Computed values

Formula  Symmetry  Method  Remark  Result
AlPtMo6  No. 200  DFT-LDA  -  volume of the unit cell 118.0 Å³; number of formula units Z 1
Bi2PtLa  No. 129  r²SCAN  -  volume of the unit cell 221.6 Å³; number of atoms in the cell 8; volume per atom 27.70 Å³
AuCuBr6  P3  PET-OMAD-S (machine-learned potential)  -  volume of the unit cell 626.1 Å³; number of atoms in the cell 24; volume per atom 26.09 Å³
PbHgNa2Li4  No. 123  SCAN  -  volume of the unit cell (8 atoms) 162.4 Å³; volume per atom 20.30 Å³
ordered In0.2Ga0.8P0.2Sb0.8  No. 82  HSE  -  volume of the unit cell 559.3 Å³; number of atoms in the cell 20
GaIn3O6  Cm  MACE-MPA-0 (machine-learned potential)  -  volume of the unit cell (20 atoms) 275.4 Å³
Lu2Fe4SnSi3  Pma2  GGA-PBE  -  volume of the unit cell 298.6 Å³; number of formula units Z 2
Mo4Ag12O17  No. 81  r²SCAN+U  -  volume of the unit cell 504.6 Å³; number of atoms in the cell 33; volume per atom 15.29 Å³
Ag3Ni2RhO6  C2/m  r²SCAN+U  -  volume of the unit cell 271.9 Å³; number of atoms in the cell 24; volume per atom 11.33 Å³
Bi2GaIn  No. 122  PET-MAD-S 1.6 (machine-learned potential)  -  volume of the unit cell 561.6 Å³; number of formula units Z 4; volume per atom 35.10 Å³
TaRu3Si2  P4/mmm  rev-vdW-DF2  -  volume of the unit cell 81.56 Å³; number of formula units Z 1
SrMg2As2  I4/mmm  PET-MAD-S 1.6 (machine-learned potential)  -  volume of the unit cell (Z = 2) 243.5 Å³
GaBeB3O7  No. 20  HSE  -  volume of the unit cell (Z = 4) 363.4 Å³; volume per atom 7.570 Å³
CsInCl3  I4/m  r²SCANh  -  volume of the unit cell 3237 Å³; number of formula units Z 20
ordered SnCd0.25Hg0.75Se2  No. 160  rev-vdW-DF2  -  volume of the unit cell (hexagonal axes) 1470 Å³; number of atoms in the cell 48
Ga5Ag2Mg5  No. 12  r²SCAN  -  volume of the unit cell (Z = 2) 454.6 Å³; volume per atom 18.94 Å³
Cu2LaNaI6  No. 148  HSE  -  volume of the unit cell (hexagonal axes, 30 atoms) 1188 Å³
MgCuPb2O4  No. 123  GGA-PBE  -  volume of the unit cell (Z = 1) 134.0 Å³; volume per atom 16.75 Å³
ZrTiC  C2/m  PET-OMAD-S (machine-learned potential)  doubtful: this method may have relaxed the cell to another structure than the given one  volume of the unit cell (Z = 4) 179.0 Å³
NiLiO2  No. 14  HSE  -  volume of the unit cell 66.40 Å³; number of formula units Z 2
Pt3Rh4Co2  No. 12  r²SCAN  -  volume of the unit cell 248.6 Å³; number of formula units Z 2; volume per atom 13.81 Å³
CuPd  No. 166  DFT-LDA  -  volume of the unit cell (hexagonal axes) 75.28 Å³; number of atoms in the cell 6; volume per atom 12.55 Å³
CoRh  No. 12  MACE-MPA-0 (machine-learned potential)  -  volume of the unit cell (8 atoms) 103.0 Å³
Ga3AlSb2As2  Pmm2  GGA-PBEsol  -  volume of the unit cell 412.0 Å³; number of atoms in the cell 16